Calculations on amorphous Si87B13 oxide with r²SCAN+rVV10 (remark: a learned potential made the glass; the cells have voids) yield an electronic dielectric constant of 2.10 and a static dielectric constant ε_0 of 3.67.

Calculations on amorphous Ge₀.₁₉As₀.₄₉S₀.₃₂ with r²SCAN+rVV10 (remark: a learned potential made the glass) yield an electronic dielectric constant of 9.70 and a static dielectric constant ε_0 of 13.1.